First-principles data

CoMnN2 [I-42d]
functional: r2SCAN
spin polarisation at Fermi level: -97 %

Pd9Cu2Au [P4/mmm]
functional: r2SCAN
spin polarisation at Fermi level: -3 %

Sc5CSe4 [I4/m]
functional: r2SCAN
spin polarisation at Fermi level: 7 %

Fe3SnV2(PO4)6 [P1]
functional: r²SCAN+U
spin polarisation at Fermi level: -100 %

SrLa5Mg6 [Immm]
functional: r2SCAN
spin polarisation at Fermi level: -4 %

TlCoUS3 [Cmcm]
functional: r2SCAN
spin polarisation at Fermi level: -100 %